Calculated properties

PET-OMat-S (machine-learned potential) gives aluminum monoxycarbide (R3̄m) a unit cell volume (hexagonal axes) of 243.6 Å³ and a number of formula units Z of 6.
DFT (r2SCAN) gives Cd2Zn3S2Te3 (Cm) a unit cell volume of 545.5 Å³ and a number of atoms in the cell of 20.
PET-OMAD-S (machine-learned potential) gives Ga₅AsSb₄ (R3m) a unit cell volume (hexagonal axes) of 820.1 Å³ and a number of formula units Z of 3.
DFT (PBEsol) predicts that Ru₃PtZn (C2/c) has a conventional cell volume (20 atoms) of 272.8 Å³ and a volume per atom of 13.64 Å³.
rVV10 gives SnWS₂Se₂ (P3m1) a volume of the conventional unit cell of 135.8 Å³ and a number of atoms in the cell of 6.
DFT (r2SCAN) gives Dy₄ZnS₂ (Cmcm) a volume of the unit cell of 667.5 Å³ and a number of atoms in the cell of 28.
DFT (r2SCAN) gives TaVSn₂ (Imm2) a unit cell volume (Z = 6) of 516.5 Å³.
DFT (r2SCAN) gives K₂Na₃TlO₄ (Pnnm) a unit cell volume (40 atoms) of 676.0 Å³.
DFT (r2SCAN) predicts that YSc2In2N5 (Imm2) has a cell volume V of 250.8 Å³ and a number of atoms in the cell of 20.
r2SCAN+rVV10 predicts that Cs₂Sr₂BiP (P4mm) has a unit cell volume of 260.6 Å³, a number of formula units Z of 1 and a volume per atom of 43.43 Å³.
DFT (r2SCAN) predicts that Sc₁₇Ti₄Ta₄C₂₁ (P1̄) has a unit cell volume of 610.4 Å³ and a number of atoms in the cell of 46.
DFT (r2SCAN) predicts that Cu₃ScO₃ (P1̄) has a unit cell volume (70 atoms) of 902.3 Å³ and a volume per atom of 12.89 Å³.
r2SCAN+rVV10 gives Rb₂SeS₄ (C2) a unit cell volume of 1855 Å³, a number of atoms in the cell of 56 and a volume per atom of 33.12 Å³.
DFT (PBEsol) gives hexagonal zinc telluride (P6₃mc) a conventional cell volume (Z = 2) of 111.8 Å³.
DFT (r2SCAN) predicts that Ti₄Al (I4/mmm) has a unit-cell volume (Z = 2) of 169.6 Å³ and a volume per atom of 16.96 Å³.
DFT (r2SCAN) gives CoRuBe8AlSi (R3m) a unit cell volume (hexagonal axes) of 317.9 Å³, a number of atoms in the cell of 36 and a volume per atom of 8.830 Å³.
DFT (r2SCAN) predicts that ScAuGe (F4̄3m) has a cell volume V of 241.9 Å³ and a number of atoms in the cell of 12.
hybrid DFT (HSE06) gives Rb₅TlCl₂Br₄ (Cm) a unit cell volume (Z = 2) of 958.7 Å³ and a volume per atom of 39.95 Å³.
MACE-MPA-0 (machine-learned potential) predicts that scandium phosphide (P6₃/mmc) has a volume of the unit cell of 152.5 Å³ and a number of atoms in the cell of 8.
r2SCAN+rVV10 predicts that NiNb2O6 (Pbcn) has a cell volume (36 atoms) of 396.4 Å³.
SevenNet-0 (machine-learned potential) gives ZrCoNiSi2 (I-4m2) a unit cell volume (Z = 2) of 137.3 Å³.
DFT (PBE) predicts that cubic sodium thioantimonate has a cell volume V of 381.7 Å³, a number of formula units Z of 2 and a volume per atom of 23.86 Å³.
DFT (r2SCAN) gives Mn2Rh4GaBi2 (Cmcm) a unit cell volume of 705.2 Å³ and a number of formula units Z of 4.
PET-MAD-S 1.6+D3(BJ) (machine-learned potential) predicts that Nb3VO10 (Pm) has a unit-cell volume of 188.5 Å³ and a number of formula units Z of 1.